KMgNaSe4Sn (space group P422) / r2SCAN+rVV10 / volume of the unit cell (16 atoms) 413.9 Å³
manganese metasilicate clinopyroxene / r2SCAN / conventional cell volume 460.8 Å³ / number of atoms in the cell 40 / volume per atom 11.52 Å³
CaLa2Te3 (space group P-3m1) / OFR2 / cell volume V (Z = 1) 194.2 Å³
Br2InRb (space group C2/c) / MACE-MPA-0 (machine-learned potential) (remark: doubtful: it relaxed to a cell whose proportions differ from the given one's by over 8%) / conventional cell volume (16 atoms) 674.7 Å³
MgBe3Se4 (space group P-43m) / HSE06 / unit cell volume 153.6 Å³ / number of formula units Z 1
CaGaHSn (space group P3m1) / r2SCAN+rVV10 / volume of the unit cell (Z = 1) 79.88 Å³
antiperovskite Ca3NTl / PBEsol / conventional cell volume 116.2 Å³ / number of atoms in the cell 5
Cs2P5Rh3Ru3 (space group Imm2) / r2SCAN+rVV10 / unit cell volume (26 atoms) 525.5 Å³
AlGe2NaSe2 (space group R3m) / r2SCAN+rVV10 / conventional cell volume (hexagonal axes, Z = 3) 439.9 Å³
Li3MoO3F3 (space group R3) / r2SCAN / cell volume (hexagonal axes, Z = 3) 305.1 Å³ / volume per atom 10.17 Å³
CdO3Zn2 (space group P3m1) / ωB97X / cell volume (6 atoms) 81.40 Å³
As2O2Sr2Zn3 (space group I4/mmm) / r2SCAN+rVV10 / unit cell volume 311.0 Å³ / number of formula units Z 2